CHGNet 0.3.0 (machine-learned potential) run on Ag1 Au1 Cl6 [#148], ε_biax = -0.5% in the (0001) plane (remark: without LO-TO splitting) finished: highest phonon wavenumber at q = 0 (without LO–TO splitting) = 223 cm^-1